h-BN, aluminum–carbon complex (Al_B–C_B) by HSE06 → transition level above valence band (+1/0) 3.88 eV, transition level below conduction band (+1/0) 1.67 eV, transition level above valence band (0/-1) 4.77 eV, transition level below conduction band (0/-1) 0.78 eV
Li5BiO5 [C2/m] by HSE06 → theoretical band gap 2.99 eV
B₈O [Pm, no. 6] by HSE06 → theoretical band gap 2.88 eV
Rh₂Pt₉Cu [P4/mmm, no. 123] by r2SCAN → states at the Fermi level 1.33 per eV per atom
Rb3NaCe3Se8 [R-3m] by r2SCAN+rVV10 → mean Bader charge (Rb) 0.81 e, mean Bader charge (Na) 0.85 e, mean Bader charge (Ce) 1.86 e, mean Bader charge (Se) -1.10 e
MoW3 [Immm], -2% biaxial strain in the (010) plane by PET-OMat-S (machine-learned potential) → volume 15.7 Å³/atom
C₁₀H₈Cl₂N₂S₂Sn [C2/c, no. 15] by r2SCAN+rVV10 → energy above hull 253 meV/atom, cohesive energy 4.85 eV/atom, density 2.11 g/cm³, formation energy with spin-orbit coupling -0.147 eV/atom
LiMnP [P4/nmm, no. 129] by HSE06 → theoretical least direct gap 1.84 eV
HgCdSe2 [Pmn21] by r2SCAN+rVV10 → shear modulus 13.0 GPa, Young's modulus 36.2 GPa, Poisson ratio 0.39, density 6.81 g/cm³, hydrostatic bulk modulus 53.3 GPa, universal anisotropy index 0.29
CsTaB₂O₆ [Pmn2₁, no. 31] by r2SCAN → shear modulus 30.0 GPa, Young's modulus 81.0 GPa, Poisson ratio 0.35, density 4.90 g/cm³, hydrostatic bulk modulus 89.1 GPa, universal anisotropy index 8.4
CdAsP [I2₁2₁2₁, no. 24], temperature: 600, bands: hse06, carriers: holes, doping: 19 by AMSET without the carriers' screening of phonons (r2SCAN's bands fitted to HSE06's, with spin-orbit coupling) → mobility of holes at 600 K by AMSET 33 cm²/(V s), mobility of holes at 600 K by AMSET along the second-best axis 27 cm²/(V s), share of polar phonons in the pure crystal's scattering of holes at 600 K 99 %, rate at which polar phonons scatter holes in the pure crystal at 600 K 91.3 per ps, mobility with 10¹⁹ holes per cm³ at 600 K by AMSET 30 cm²/(V s), conductivity with 10¹⁹ holes per cm³ at 600 K by AMSET 49 S/cm
V₄FeW₃ [Im3̄m, no. 229], +3.6% shear strain between [110] and [001] by PET-OMAD-S (machine-learned potential) → lowest optical phonon at the zone centre (negative if imaginary) 136.2 cm⁻¹
MgMn₂F₆ [R3̄, no. 148] by r2SCAN+U → rms displacement at 298 K (Mg, c) 0.098 Å, rms displacement at 298 K (Mg, perpendicular to c) 0.127 Å, rms displacement at 298 K (Mn, c) 0.111 Å, rms displacement at 298 K (Mn, perpendicular to c) 0.123 Å, rms displacement at 298 K (F, c) 0.124 Å, rms displacement at 298 K (F, perpendicular to c) 0.142 Å
Hf₂Rh₃ [Immm, no. 71], on the lattice of V2Rh3 by TASK → density of states within about 0.2 eV of the Fermi level 0.516 states/eV per atom
RbK₃Na₂Bi₂ [P3m1, no. 156], neutral missing potassium atom (v_K) (next to 4 Bi, 1 K, 3 Na and 3 Rb), 32-atom cell by r2SCAN-L → theoretical widest gap near the Fermi level 0.257 eV, theoretical gap between filled and empty levels 0.000 eV
RuSi [Immm] by r2SCAN → resistivity at 300 K (a) 12 μΩ cm, resistivity at 300 K (b) 19 μΩ cm, resistivity at 300 K (c) 71 μΩ cm
P4₂/mnm RuO₂(110) covered by P6₃mc AlN(101̄0) by r2SCAN+rVV10 (remark: this method missed its lab check) → electronic permittivity of the film along the normal 4.20
SnS [P1̄, no. 2] by r2SCAN+rVV10 → vibrational free energy (50 K) 25 meV/atom, vibrational free energy (100 K) 19 meV/atom, vibrational free energy (200 K) -5 meV/atom, vibrational free energy (298 K) -41 meV/atom, vibrational free energy (600 K) -194 meV/atom, vibrational free energy (1000 K) -456 meV/atom
Im3̄m Ta(100) contact to Fm3̄m GeTe(100) by r2SCAN+rVV10 with HSE06 band edges (remark: this method failed a lab check: a barrier's change between two metals on one substrate) → electron barrier 0.42 eV, hole barrier -0.14 eV
Ca2Zn3Al5 [P-4m2] by r2SCAN → permittivity at 633 nm (ε1) -3.0, permittivity at 633 nm (ε2) 34
1H-CaAlSi, (101̄0) surface, Al termination above Si by r2SCAN → work function 4.45 eV
Tl₂UO₂F₄ [C2/m, no. 12] by r2SCAN+rVV10 → electrons per atom (filled shells, U 5f) 2.6, band centre from the valence band top (filled shells, U 5f) -1.99 eV, electrons per atom (filled shells, O 2p) 4.4, band centre from the valence band top (filled shells, O 2p) -2.28 eV, electrons per atom (filled shells, F 2p) 5.5, band centre from the valence band top (filled shells, F 2p) -2.99 eV
Th₄Sb₃Te [Cmmm, no. 65] by r2SCAN → formation energy -1.12 eV/atom
CuPtNi₂Al₂ [Amm2, no. 38], -1.6% uniaxial strain along [001] by SCAN+rVV10 → theoretical band gap 0.00 eV